DFT results

GGA-PBE run on Ge2Si5C5 [Cm] finished: unit cell volume (24 atoms) = 313.0 Å³
GGA-PBEsol run on aluminum arsenate [C2] finished: cell volume V (48 atoms) = 727.9 Å³
GGA-PBE run on Al3As2PO12 [C2] finished: unit-cell volume (36 atoms) = 515.1 Å³
RPBE run on WAu3 [Fm-3m] finished: volume of the conventional unit cell = 284.5 Å³, number of formula units Z = 4